compound & space group & case & functional & vacuum work function [eV] \\
\hline
LuAuSi (0001) surface & P-6m2 & top layer Lu, then Au & r²SCAN & 3.2 \\